{"compound": "Eu2(CN2)Cl2", "space_group": "C2/m", "method": "r2SCAN shifted to the HSE06 gap", "refractive index at 589 nm (at 25° from c)": 1.88, "refractive index at 589 nm (along b)": 1.90, "refractive index at 589 nm (at 17° from a)": 2.10}
{"compound": "Ru2PrGe2", "space_group": "I4/mmm, tetragonal", "method": "r2SCAN", "electrons per atom (filled shells, Pr 5d)": 2.0, "band centre from the Fermi level (filled shells, Pr 5d) [eV]": -2.54, "electrons per atom (filled shells, Ru 4d)": 7.5, "band centre from the Fermi level (filled shells, Ru 4d) [eV]": -2.19, "electrons per atom (filled shells, Ge 4s)": 1.3, "band centre from the Fermi level (filled shells, Ge 4s) [eV]": -9.18}
{"compound": "Pb3CuHf5", "space_group": "P63/mcm, hexagonal", "system": "(21-30) surface", "method": "r2SCAN", "surface energy [J/m²]": 1.4}
{"compound": "In2MgBa2Sb4", "space_group": "C2/m, monoclinic", "method": "r2SCAN+rVV10", "plasma frequency [eV]": 3.75, "rms Fermi velocity [×10⁵ m/s]": 8.85, "resistivity times mean free path [×10⁻¹⁶ Ω m²]": 34.1, "lowest plasma frequency [eV]": 0.95, "highest plasma frequency [eV]": 4.63, "resistivity times mean free path along best axis [×10⁻¹⁶ Ω m²]": 21.0}
{"compound": "Ac2NSBr", "space_group": "C2/m, monoclinic", "method": "r2SCAN+rVV10", "hole mass (along b) [m_e]": 0.76, "hole mass (at 3° from a) [m_e]": 10}
{"compound": "MgGeSe2", "space_group": "P-3m1", "method": "r2SCAN with spin–orbit coupling", "remark": "The undoped crystal's own electrons and holes change the coefficient by 10 μV/K or more up to 10¹⁸ per cm³ at 900 K, and the second set's often at heavier doping and lower temperature too. Those values hang on the gap, and on giving electrons and holes the same relaxation time. r2SCAN usually makes a gap too narrow. HSE06 gives these bands a gap of 1.33 eV", "undoped Seebeck coefficient (a, 600 K) [μV/K]": -538, "undoped Seebeck coefficient (a, 900 K) [μV/K]": -265, "undoped Seebeck coefficient (c, 600 K) [μV/K]": -249, "undoped Seebeck coefficient (c, 900 K) [μV/K]": -359}
{"compound": "PtCaAs", "space_group": "I41md, tetragonal", "method": "r2SCAN", "mean interband ε2 from 800 to 2500 nm": 18}
{"compound": "TiHfO4", "space_group": "I41md, tetragonal", "system": "(110) surface, 2 O termination above HfTi, from the bulk band edges", "method": "HSE06", "surface electron affinity [eV]": 4.4}